First-principles data

Cu2ThO4 in I41/a was studied in r2SCAN+U, where its E(lowest non-altermagnetic order) − E(lowest altermagnetic order) equals -0.1 meV per magnetic atom.